Calculated properties

- AlB2-type VB2 [P6/mmm]: PBE DOS within ~0.2 eV of E_F 0.411 states/eV per atom, Fermi velocity averaged over the Fermi surface 4.833 10⁵ m/s
- ScNbCo2Sb2 [R3m], (11-20) slab, slab thickness = 8.3 Å: LDA surface electron affinity 4.31 eV
- CeNi3In2 [P6/mmm]: PBE density 8.38 g/cc, decomposition energy ΔE_d (compound minus competing phases) 109 meV per atom, atomisation energy per atom 4.13 eV/atom, density of states at the Fermi energy 1.27 per eV per atom
- CsAlS2 [C2/c]: r²SCAN+rVV10 atomic volume 30.1 Å³ per atom
- NbSiC2 [P-4m2]: LDA resistivity–mean free path product in the basal plane 8.908 10⁻¹⁶ Ω m², ρλ product along [001] 13.63 10⁻¹⁶ Ω m²
- Li4MgZn3As4 [P-43m]: PBEsol (remark: doubtful) average high-frequency dielectric constant 11.36, directionally averaged long-wavelength refractive index 3.370
- TaBeB [P63/mmc]: PBE bulk modulus K 244 GPa
- ScMoO3 [R3c]: r2SCAN atomic volume 11.7 Å³ per atom
- BaUMoO7 [Cmcm]: r²SCAN+rVV10 total magnetic moment per atom 0.00 μ_B/atom
- KSb [C2221]: HSEsol theoretical band-gap energy 1.04 eV; vs experiment: KSb (P21/c): band gap 0.9 eV
- Ta3SnH2 [P42/mmc]: r2SCAN atomic volume 13.1 Å³ per atom
- MoOS [P4/nmm], nanosheet, 2 monolayers: LDA energy of cleavage 0.33 J/m2